Computed values

ZrGe2O6 in P-31m by DD-r²SCANH with spin-orbit coupling => difference between the lowest direct and fundamental band gaps (E_dir − Eg) in DD-r2SCANH 0.18 eV
WRuPd in Cmcm by DFT-r2SCAN => average interband ε₂ between 800 and 2500 nm 52
BaCr2O6Ru in P-1 by r²SCAN+U => D_calc 6.27 g/cm3, energy relative to the most stable decomposition products 80 meV/atom, electronic DOS g(EF) 0.23 per eV per atom
lutetium nitride in Fm-3m by DFT-HSE06 => electronic contribution to the dielectric constant 8.36, real part of the refractive index 2.89, linear birefringence 0.000, reflectivity below the band gap 0.236, electronic polarizability volume 4.51 Å³ per formula unit
CuO8W2Y in P-1 by DFT-r2SCAN => E_above_hull 21 meV/atom, energy of cohesion 6.35 eV atom⁻¹, D_calc 6.97 g/cm3, formation energy with SOC -2.448 eV atom⁻¹
ordered CuAlSe0.5S1.5 in C2, uniaxially strained by +2% along [010] by DFT-r2SCAN => energy relative to the unstrained structure 1.530 meV/atom, tension-positive uniaxial stress 1.301 GPa
Br2ClK3 in P-3m1, at 1.5 GPa by DFT-PBEsol => lowest ω_opt(Γ) (< 0 if imaginary) 66.48 1/cm, average ε∞ 2.641, directionally averaged long-wavelength refractive index 1.625, Δn (ne − no) -0.003
rubidium ferrite in P42/ncm by r²SCAN+U => net magnetization 0.00 Bohr magnetons per atom
Al3CoCu2Hf2Zr in Amm2 by DFT-r2SCAN => 11 component of the elastic stiffness tensor in Voigt notation 200 GPa, 12 component of the elastic stiffness tensor in Voigt notation 110 GPa, 13 component of the elastic stiffness tensor in Voigt notation 120 GPa, 22 component of the elastic stiffness tensor in Voigt notation 232 GPa, 23 component of the elastic stiffness tensor in Voigt notation 90.1 GPa, 33 component of the elastic stiffness tensor in Voigt notation 228 GPa
hexagonal MoTe2(0001) with a rhombohedral Al2O3(0001) overlayer by r²SCAN+rVV10 => separation work 0.468 J/m^2, minimum interfacial distance 2.94 Å, potential step due to the interface dipole 0.278 eV
C22H22Cl2S2 in P-1 by r²SCAN+rVV10 => 45 component of the elastic stiffness tensor in Voigt notation 1.4 GPa, 46 component of the elastic stiffness tensor in Voigt notation -1.2 GPa, 56 component of the elastic stiffness tensor in Voigt notation -3.0 GPa
RhPS in Pca21 by r²SCAN+rVV10 => ΔEf -0.89 eV atom⁻¹
FeMg3O4 in C2/m by r²SCAN+U => Fe 3d electron count per atom (filled states) 6.2, VBM-referenced center of mass of the occupied Fe 3d partial DOS -3.38 eV, O 2p electron count per atom (filled states) 5.5, VBM-referenced center of mass of the occupied O 2p partial DOS -3.90 eV
LaPtSi in I41md, biaxially strained by -1% in the (001) plane by DFT-PBEsol => volume per atom 21.4 A^3/atom
TiRh2Al8 in Immm by DFT-r2SCAN => modulus of rigidity (G) 74.1 GPa, Young's modulus E 187 GPa, Poisson's ratio σ 0.26, D_calc 4.63 g/cm3, bulk modulus −V(∂P/∂V) 128 GPa, universal elastic anisotropy (AU) 0.93
lanthanum gallate in Imma by r²SCAN shifted to the HSE06 gap => zero-frequency electronic refractive index 2.07, electronic contribution to the dielectric constant 4.28, n(589 nm) 2.11, double refraction at long wavelengths 0.042, optical anisotropy Δn (589 nm) 0.045, reciprocal dispersive power 42